Calculated properties

[LDA] CuSiBiS (space group No. 160): cell volume V (hexagonal axes) = 262.6 Å³, number of formula units Z = 3
[r²SCAN] La2InAl (space group No. 123): unit cell volume = 117.4 Å³, number of formula units Z = 1, volume per atom = 29.35 Å³
[r2SCAN+rVV10] V3Sb4 (space group No. 12): unit cell volume (Z = 2) = 297.5 Å³
[r²SCAN] In2NbO3 (space group P6/mmm): cell volume V = 254.0 Å³, number of atoms in the cell = 12, volume per atom = 21.17 Å³